Task: estimate the r2SCAN with HSE06 band edges result for a Mg dopant on an In site (Mg_{In}) in tetragonal Cu₂InGaS₄ (I4̄, tetragonal).
Answer: ε(1-/0) − E_v 0.08 eV and E_c − ε(1-/0) 1.59 eV

Q: What does r2SCAN+rVV10 with HSE06 band edges give for Ga vacancy in CdGaSbS (R3m) (remark: further charges may be stable)?
A: The ε(1-/0) − E_v is 0.03 eV, the E_c − ε(1-/0) is 0.88 eV, the ε(2-/1-) − E_v is 0.67 eV and the E_c − ε(2-/1-) is 0.23 eV.

Q: What does r2SCAN+rVV10 with HSE06 band edges give for a Li dopant on a Zn site (Li_{Zn}) in orthorhombic CdZn₄Te₄Se (Imm2, orthorhombic) (site 4d at 0 0.4 0.03)?
A: The ε(1-/0) − E_v is 0.04 eV and the E_c − ε(1-/0) is 1.98 eV.

Task: estimate the HSE result for the P vacancy (V_{P}) in hexagonal K₅AuP₂ (P6₃/mmc, hexagonal).
Answer: ε(0/1+) − E_v 1.14 eV and E_c − ε(0/1+) 0.09 eV

Task: estimate the r2SCAN with HSE06 band edges result for a Ba dopant on a Rb site (Ba_{Rb}) in monoclinic RbTmP₄O₁₂ (P2₁/c, monoclinic) (remark: 4f levels left out).
Answer: ε(1-/1+) − E_v 5.69 eV and E_c − ε(1-/1+) 1.89 eV

Q: What does HSE give for a Sc dopant on a Hf site (Sc_{Hf}) in trigonal cesium hexafluorohafnate (Cs₂HfF₆) (P3̄m1, trigonal) (remark: further charges may be stable)?
A: The ε(1-/0) − E_v is 2.11 eV and the E_c − ε(1-/0) is 7.47 eV.

Task: estimate the PBE0 result for the complex formed by F in an interstitial position and a N dopant on an O site (Fᵢ–N_{O}) in monoclinic hafnium dioxide (P2₁/c, monoclinic) (remark: N_O–F_i(+3) can rearrange into a lower defect; the host may rearrange around N_O–F_i(+3); N_O–F_i(+2) can rearrange into a lower defect; the host may rearrange around N_O–F_i(+2); N_O–F_i can rearrange into a lower defect).
Answer: ε(2+/3+) − E_v 1.88 eV

Task: estimate the HSE result for an As dopant on a Si site (As_{Si}) in low quartz (silicon dioxide).
Answer: ε(1-/1+) − E_v 4.39 eV and E_c − ε(1-/1+) 3.39 eV

Task: estimate the DD-RSH-CAM result for a K dopant on a Ba site (K_{Ba}) in orthorhombic BaAl₄O₇ (Pmn2₁, orthorhombic) (remark: further charges may be stable).
Answer: ε(1-/0) − E_v 2.63 eV and E_c − ε(1-/0) 5.75 eV

Task: estimate the r2SCAN with HSE06 band edges result for interstitial S in tetragonal SiS2 (I-42d).
Answer: ε(1+/2+) − E_v 0.59 eV, E_c − ε(1+/2+) 3.61 eV, ε(0/1+) − E_v 0.65 eV, E_c − ε(0/1+) 3.55 eV, ε(2-/0) − E_v 3.58 eV and E_c − ε(2-/0) 0.62 eV

Task: estimate the DD-RSH-CAM result for H in an interstitial position (Hᵢ) in monoclinic Ca₄Ta₂O₉ (P2₁/c, monoclinic).
Answer: ε(1-/1+) − E_v 5.41 eV and E_c − ε(1-/1+) 1.63 eV

Q: What does r2SCAN+rVV10 with HSE06 band edges give for a Li dopant on a Hg site (Li_{Hg}) in orthorhombic HgZn₃Se₄ (Pmn2₁, orthorhombic)?
A: The ε(1-/0) − E_v is 0.06 eV and the E_c − ε(1-/0) is 1.63 eV.

Task: estimate the DD-RSH-CAM result for interstitial H in CaTi2O5 (Pbam).
Answer: ε(0/1+) − E_v 4.57 eV, ε(1-/0) − E_v 4.84 eV and E_c − ε(1-/0) 0.69 eV

Task: estimate the r²SCAN result for Zr on Al's site in amorphous Zr2Al2O7 (mean over sites) (remark: the same calculation in HSE06 failed its lab check; a learned potential made the glass).
Answer: ε(0/1+) − E_v 3.59 eV, ε(1-/0) − E_v 3.52 eV and ε(1-/1+) − E_v 3.56 eV

Q: What does HSE give for Zn on the K site in K2Zn(H2P2O7)2·2H2O (P-1)?
A: The ε(0/1+) − E_v is 4.41 eV, the E_c − ε(0/1+) is 2.73 eV, the ε(1-/0) − E_v is 4.79 eV and the E_c − ε(1-/0) is 2.35 eV.

Task: estimate the HSE result for interstitial H in BaPd2S4 (P21/m).
Answer: ε(1-/1+) − E_v 1.33 eV and E_c − ε(1-/1+) 0.45 eV